G0W0 from PBEsol run on CoPd₂ [I4₁/amd, No. 141] finished: electron lifetime at 2 eV (G0W0 on PBEsol) = 3.0 fs, electron λ_inel (2 eV, G₀W₀ on PBEsol) = 3.3 nm, electron λ_inel (5 eV, G₀W₀ on PBEsol) = 1.8 nm, τh at 2 eV (G₀W₀, PBEsol starting point) = 2.2 fs, hole IMFP at 2 eV from PBEsol-based G0W0 = 0.5 nm, majority/minority spin ratio of the hot-electron mean free path at 2 eV from one-shot GW on top of PBEsol = 6.2